Calculations on Hg substituting for Tl (site 1 of 4) in Tl4SiS4 (Cc) (1 in 16) with PBEsol (remark: doubtful) yield a total magnetization of the cell of 0.259 μB and a max. atomic spin moment m_s of 0.051 μB.
Calculations on a neutral Si vacancy (8-fold site) in NbNiSi2 (P4/nmm) (32-atom cell) with r2SCAN (remark: doubtful) yield a total magnetization of the cell of 4.75 μB.
With AM05+U, we obtain for Ra_Cs in Cs2NaFeBr6 (I4/mmm, no. 139) (on 1 of 6 sublattice sites) (remark: not the ground state) a total magnetization of the cell of 14 μB and a max. atomic spin moment m_s of 4.110 μB.
Calculations on Cl_Se (site 4 of 4) in Ta2CrSe4Te2 (P3m1, no. 156) (6.25% Cl doping) with HSE06 (remark: doubtful: the cells may be in different spin or electronic states, so their differences needn't come from the stated change) yield a total magnetization of the cell of 6.721 μB.